Computed values

At the r2SCAN+rVV10 level, Bi₃O₂ClF₄ (#2) shows a total magnetic moment of 0.00 μB per formula unit.